First-principles data

Crystal; Symmetry; System; Theory; Remark; Result
Ni2Cs4Te5S; Pm, No. 6; -; r²SCAN+rVV10; -; compression modulus 21 GPa
monoclinic HfO2; P2_1/c, No. 14; complex formed by substitutional Mg on the Hf site and substitutional N on the O site; HSE06; the host may rearrange around N_O(+3); complex binding energy (positive = bound) for Mg_Hf²⁻ + N_O³⁺ ⇌ (Mg_Hf–N_O)⁺ 2.83 eV
ZnAg2Ca3; Cmmm, No. 65; -; PET-MAD-S 1.6 (machine-learned potential); -; "arithmetic mean of the Voigt and Reuss shear moduli 20.18 GPa; aggregate Young's modulus Y (VRH) 52.07 GPa; isotropic Poisson ratio (VRH) 0.290; vL (polycrystal) 3.900 km s⁻¹; speed of sound (shear waves, polycrystal) 2.120 km s⁻¹; θD from the mean sound velocity 241.7 K"
Zr2CuN3; P6_3/mmc, No. 194; -; r²SCAN; -; "shear modulus μ 54 GPa; Young's modulus (Y) 148 GPa"